Computed values

InGaAl2Sb4 in I-4 by r2SCAN+rVV10 -> volume of the conventional unit cell 484.0 Å³, number of formula units Z 2
Ag3Al5 in P4mm by r2SCAN+SOC -> unit cell volume 130.2 Å³, number of atoms in the cell 8
Zn2SSe in P3m1 by r2SCAN meta-GGA -> conventional cell volume 84.48 Å³, number of atoms in the cell 4, volume per atom 21.12 Å³
PdNiIn2 in P3m1 by PET-OMat-S (machine-learned potential) -> volume of the unit cell (Z = 1) 77.23 Å³
RbLiHfSe3 in Cmcm by r2SCAN+rVV10 -> cell volume 601.9 Å³, number of atoms in the cell 24
alpha-ZnP2 in P43212 by r2SCAN+rVV10 -> volume of the conventional unit cell 466.8 Å³, number of formula units Z 8
CaF2 in Fm-3m by DFT (PBEsol) -> unit-cell volume 159.7 Å³, number of atoms in the cell 12
LaBiAl2O6 in I-42m by DFT (PBE) -> volume of the conventional unit cell (Z = 2) 223.3 Å³
Zr4Ta4Ag3Au in I4mm by DFT (PBEsol) -> unit cell volume (Z = 2) 447.1 Å³
C7H6O4N3S2Cl in P1 by r2SCAN+rVV10 -> conventional cell volume (23 atoms) 254.8 Å³
HgZnSSe in P63mc by DFT-LDA -> volume of the conventional unit cell 187.8 Å³, number of atoms in the cell 8
cubic Laves phase PuNi2 in Fd-3m by r2SCAN meta-GGA -> volume of the unit cell (Z = 8) 356.6 Å³
Li5Pt in P6/mmm by r2SCAN meta-GGA -> unit cell volume (6 atoms) 90.06 Å³
B2NSb in R3m by DFT (PBEsol) -> conventional cell volume (hexagonal axes) 284.4 Å³, number of formula units Z 6, volume per atom 11.85 Å³
NbCuZn2 in P4/mmm by vdW-DF-C09 -> volume of the unit cell (4 atoms) 55.60 Å³
TaGe in F-43m by PET-OMat-S (machine-learned potential) -> unit cell volume 199.5 Å³, number of formula units Z 4
Al6SbAs5 in P31m by DFT (PBEsol) -> unit cell volume (Z = 1) 286.5 Å³
Sc3ZrIn4 in Pmma by r2SCAN meta-GGA -> conventional cell volume 356.0 Å³, number of atoms in the cell 16, volume per atom 22.25 Å³
Pt6Ga8Si in R-3 by r2SCAN meta-GGA -> cell volume V (hexagonal axes) 731.0 Å³, number of formula units Z 3
SrPr4Sn15 in P4/mmm by OFR2 -> unit cell volume 532.6 Å³, number of formula units Z 1
Pb3Sb2Te2S4 in R-3m by r2SCAN+rVV10 -> conventional cell volume (hexagonal axes) 921.4 Å³, number of formula units Z 3
Hf2ZrMoO8 in P-42m by MACE-MPA-0 (machine-learned potential) -> unit cell volume (12 atoms) 135.9 Å³
Mo15N16 in Cm by r2SCAN meta-GGA -> volume of the unit cell 634.3 Å³, number of atoms in the cell 62
Mg3CdSe4 in P-43m by PET-OMat-S+D3(BJ) (machine-learned potential) -> cell volume V 212.3 Å³, number of formula units Z 1